First-principles data

Crystal	Symmetry	System	Method	Isochoric heat capacity at 298 K from r2SCAN harmonic lattice dynamics [J/(mol K)]	lab value
Ta4SnC2	Cmcm	element: Ta	r2SCAN, harmonic, at constant volume	146.3	-
Be₇PbSn₈As₁₆	I4̄	-	r2SCAN, harmonic, at constant volume	714	-
Nd5AlTe4	I4/m	-	r2SCAN+rVV10, harmonic, at constant volume	242	-
CaHf₄N₆	Cmcm	-	r2SCAN, harmonic, at constant volume	209	-
Zr7N6Cl2	P-3m1	-	r2SCAN+rVV10, harmonic, at constant volume	306	-
Sr3LaTi4N8	Cmm2	-	r2SCAN, harmonic, at constant volume	314	-
wurtzite AlSb	P63mc	-	r2SCAN, harmonic, at constant volume	45.4	AlSb (F-43m): heat capacity 11.07 cal/(mol K) (298 K)
BaIn₂O₄	Fd3̄m	-	r2SCAN, harmonic, at constant volume	146.3	-
Ac₂O₃	C2/m	-	r2SCAN, harmonic, at constant volume	109.5	-
Pr2MgNiO6	P21/c	element: Ni	r2SCAN, harmonic, at constant volume	191	-
AgInS2	Pna21	-	r2SCAN, harmonic, at constant volume	92.4	-
Mn₂Pd₃CuIn₂	R3m	-	r2SCAN, harmonic, at constant volume	192.0	-
scheelite HoVO₄	-	-	r2SCAN, harmonic, at constant volume	110.4	-
Zr₃C₂N	P3̄m1	-	r2SCAN, harmonic, at constant volume	114.6	-
Ba₄Ti₃O₁₀	Fmm2	-	r2SCAN+rVV10, harmonic, at constant volume	347	-
half-Heusler ZrIrAs	F-43m	-	r2SCAN, harmonic, at constant volume	70.5	-